Computed values

Calculations on glassy Si0.5K0.25P0.25O1.75 with r2SCAN+rVV10 (remark: a learned potential made the glass; this method failed its lab check; its conductivities tend to be low) yield a kAF (T = 600 K) of 0.644 W/m·K.
With r2SCAN+rVV10, we obtain for glassy Ge0.29Se0.46S0.25 (remark: a learned potential made the glass; this method failed its lab check; its conductivities tend to be low) a kAF (T = 100 K) of 0.126 W/m·K, a kAF (T = 150 K) of 0.135 W/m·K, a kAF (T = 200 K) of 0.140 W/m·K, a kAF (T = 250 K) of 0.142 W/m·K, a kAF (T = 400 K) of 0.145 W/m·K and a kAF (T = 500 K) of 0.146 W/m·K.
With r2SCAN+rVV10, we obtain for glassy Zr0.36Hf0.35La0.29O1.855 (remark: a learned potential made the glass; this method failed its lab check; its conductivities tend to be low) a kAF (T = 100 K) of 0.414 W/m·K, a kAF (T = 150 K) of 0.569 W/m·K, a kAF (T = 200 K) of 0.679 W/m·K, a kAF (T = 250 K) of 0.756 W/m·K, a kAF (T = 400 K) of 0.874 W/m·K and a kAF (T = 500 K) of 0.909 W/m·K.
Calculations on glassy Zr0.95Sr0.05O1.95 with r2SCAN+rVV10 (remark: a learned potential made the glass; this method failed its lab check; its conductivities tend to be low) yield a kAF (T = 600 K) of 1.20 W/m·K.
With r2SCAN+rVV10, we obtain for glassy hafnium aluminum silicon oxynitride (Al/(Hf+Al+Si) = 0.25, Si/(Hf+Al+Si) = 0.05, N/(N+O) = 0.5) (remark: a learned potential made the glass; this method failed its lab check; its conductivities tend to be low) a kAF (T = 100 K) of 0.356 W/m·K, a kAF (T = 150 K) of 0.493 W/m·K, a kAF (T = 200 K) of 0.606 W/m·K, a kAF (T = 250 K) of 0.692 W/m·K, a kAF (T = 400 K) of 0.842 W/m·K and a kAF (T = 500 K) of 0.891 W/m·K.
Calculations on amorphous Sn71In29 oxide with r2SCAN+rVV10 (remark: a learned potential made the glass; this method failed its lab check; its conductivities tend to be low) yield a kAF (T = 100 K) of 0.438 W/m·K, a kAF (T = 150 K) of 0.589 W/m·K, a kAF (T = 200 K) of 0.697 W/m·K, a kAF (T = 250 K) of 0.773 W/m·K, a kAF (T = 400 K) of 0.892 W/m·K and a kAF (T = 500 K) of 0.928 W/m·K.
With r2SCAN+rVV10, we obtain for glassy B-N-H-C (40 at.% N, 10 at.% H and 5 at.% C, balance B, mass density 2.497 g cm⁻³) (remark: a learned potential made the glass; this method failed its lab check; its conductivities tend to be low) a kAF (T = 600 K) of 2.44 W/m·K.
With r2SCAN+rVV10, we obtain for glassy hafnium oxynitride (N/(N+O) = 0.5) (remark: a learned potential made the glass; this method failed its lab check; its conductivities tend to be low) a kAF (T = 100 K) of 0.419 W/m·K, a kAF (T = 150 K) of 0.564 W/m·K, a kAF (T = 200 K) of 0.678 W/m·K, a kAF (T = 250 K) of 0.764 W/m·K, a kAF (T = 400 K) of 0.905 W/m·K and a kAF (T = 500 K) of 0.950 W/m·K.
With r2SCAN+rVV10, we obtain for glassy Si-C-H (35 at.% C and 10 at.% H, balance Si, mass density 2.130 g cm⁻³) (remark: a learned potential made the glass; this method failed its lab check; its conductivities tend to be low) a kAF (T = 600 K) of 0.812 W/m·K.
With r2SCAN+rVV10, we obtain for amorphous Zr57Si26Hf17 oxide (remark: a learned potential made the glass; this method failed its lab check; its conductivities tend to be low) a kAF (T = 600 K) of 1.01 W/m·K.
With r2SCAN+rVV10, we obtain for glassy As0.39Te0.33Se0.28 (remark: a learned potential made the glass; this method failed its lab check; its conductivities tend to be low) a kAF (T = 600 K) of 0.138 W/m·K.
With r2SCAN+rVV10, we obtain for glassy Ge0.17Te0.63Se0.2 (remark: a learned potential made the glass; this method failed its lab check; its conductivities tend to be low) a kAF (T = 600 K) of 0.123 W/m·K.
Calculations on glassy In0.11Sn0.07S0.82 with r2SCAN+rVV10 (remark: a learned potential made the glass; this method failed its lab check; its conductivities tend to be low) yield a kAF (T = 600 K) of 0.198 W/m·K.
Calculations on glassy Ge0.27Si0.2Te0.53 with r2SCAN+rVV10 (remark: a learned potential made the glass; this method failed its lab check; its conductivities tend to be low) yield a kAF (T = 600 K) of 0.139 W/m·K.
With r2SCAN+rVV10, we obtain for glassy Hf0.86La0.14O1.93 (remark: a learned potential made the glass; this method failed its lab check; its conductivities tend to be low) a kAF (T = 600 K) of 0.973 W/m·K.
With r2SCAN+rVV10, we obtain for glassy Ta0.68Al0.32O2.18 (remark: a learned potential made the glass; this method failed its lab check; its conductivities tend to be low) a kAF (T = 600 K) of 0.861 W/m·K.
With r2SCAN+rVV10, we obtain for glassy Al0.67Y0.33O1.5 (remark: a learned potential made the glass; this method failed its lab check; its conductivities tend to be low) a kAF (T = 100 K) of 0.465 W/m·K, a kAF (T = 150 K) of 0.683 W/m·K, a kAF (T = 200 K) of 0.846 W/m·K, a kAF (T = 250 K) of 0.965 W/m·K, a kAF (T = 400 K) of 1.16 W/m·K and a kAF (T = 500 K) of 1.23 W/m·K.
With r2SCAN+rVV10, we obtain for amorphous Sn56Si23In21 oxide (remark: a learned potential made the glass; this method failed its lab check; its conductivities tend to be low) a kAF (T = 600 K) of 0.781 W/m·K.
Calculations on glassy aluminum hafnium oxynitride (Hf/(Al+Hf) = 0.27, N/(N+O) = 0.47) with r2SCAN+rVV10 (remark: a learned potential made the glass; this method failed its lab check; its conductivities tend to be low) yield a kAF (T = 600 K) of 1.20 W/m·K.
Calculations on glassy Sb0.45Te0.55 with r2SCAN+rVV10 (remark: a learned potential made the glass; this method failed its lab check; its conductivities tend to be low) yield a kAF (T = 100 K) of 0.151 W/m·K, a kAF (T = 150 K) of 0.157 W/m·K, a kAF (T = 200 K) of 0.160 W/m·K, a kAF (T = 250 K) of 0.161 W/m·K, a kAF (T = 400 K) of 0.162 W/m·K and a kAF (T = 500 K) of 0.163 W/m·K.
Calculations on glassy Ta0.54Si0.1Te0.36O2.27 with r2SCAN+rVV10 (remark: a learned potential made the glass; this method failed its lab check; its conductivities tend to be low) yield a kAF (T = 100 K) of 0.312 W/m·K, a kAF (T = 150 K) of 0.414 W/m·K, a kAF (T = 200 K) of 0.486 W/m·K, a kAF (T = 250 K) of 0.540 W/m·K, a kAF (T = 400 K) of 0.632 W/m·K and a kAF (T = 500 K) of 0.664 W/m·K.
Calculations on glassy Ta0.71Ti0.29O2.355 with r2SCAN+rVV10 (remark: a learned potential made the glass; this method failed its lab check; its conductivities tend to be low) yield a kAF (T = 100 K) of 0.365 W/m·K, a kAF (T = 150 K) of 0.502 W/m·K, a kAF (T = 200 K) of 0.602 W/m·K, a kAF (T = 250 K) of 0.675 W/m·K, a kAF (T = 400 K) of 0.802 W/m·K and a kAF (T = 500 K) of 0.845 W/m·K.
With r2SCAN+rVV10, we obtain for glassy Ge0.08Sb0.19Te0.18S0.55 (remark: a learned potential made the glass; this method failed its lab check; its conductivities tend to be low) a kAF (T = 100 K) of 0.143 W/m·K, a kAF (T = 150 K) of 0.154 W/m·K, a kAF (T = 200 K) of 0.160 W/m·K, a kAF (T = 250 K) of 0.163 W/m·K, a kAF (T = 400 K) of 0.167 W/m·K and a kAF (T = 500 K) of 0.168 W/m·K.
Calculations on amorphous Si80Ti20 oxide with r2SCAN+rVV10 (remark: a learned potential made the glass; the cells have voids; this method failed its lab check; its conductivities tend to be low) yield a kAF (T = 600 K) of 1.10 W/m·K.